Simulation summary

Within DFT (PBEsol), Ir2LaSrP2 (space group P-3m1, #164) is found to have a cell volume (Z = 1) of 124.2 Å³ and a volume per atom of 20.71 Å³.

Within r2SCAN meta-GGA, Ge7C5 (space group R3, #146) is found to have a cell volume (hexagonal axes) of 493.3 Å³ and a number of atoms in the cell of 36.

HgLuKF6 (space group Imm2, #44) was studied in r2SCAN meta-GGA, where its cell volume (Z = 2) equals 261.7 Å³.

defect chalcopyrite zinc gallium selenide was studied in DFT (PBE), where its cell volume equals 350.9 Å³ and its number of formula units Z equals 2.

Within DFT (PBEsol), K4IBrCl2F4 (space group Amm2) is found to have a cell volume of 567.4 Å³ and a number of atoms in the cell of 24.

AlCuAu (space group F-43m, #216) was studied in DFT (PBEsol), where its cell volume (Z = 4) equals 196.0 Å³.

alpha-Zr (space group P63/mmc) was studied in vdW-DF2, where its cell volume equals 49.20 Å³ and its number of atoms in the cell equals 2.

Mg4HgTe5 (space group R-3m) was studied in revTPSS, where its cell volume (hexagonal axes) equals 800.8 Å³ and its number of formula units Z equals 3.